First-principles data

compound, symmetry, functional, remark, B/G, longitudinal wave velocity [km/s], shear sound velocity [km/s], Debye sound velocity v_D [km/s], Θ_D [K], "κ_ph,min [W/m·K]"
ScZrFeGe2, C2/m, r²SCAN, "metallic, and in good metals electrons carry most of the heat", 1.59, 5.84, 3.42, 3.79, 436, 1.1
Zr2Se3, C2/c, r²SCAN, "metallic, and in good metals electrons carry most of the heat", 1.66, 4.87, 2.81, 3.12, 326, 0.72
GaPt₂MgSr, I-4m2, r²SCAN, "metallic, and in good metals electrons carry most of the heat", 3.22, 3.72, 1.74, 1.96, 213, 0.53
Y₃NTe₃, P2₁/c, r2SCAN+rVV10, -, 2.30, 3.93, 2.06, 2.30, 226, 0.48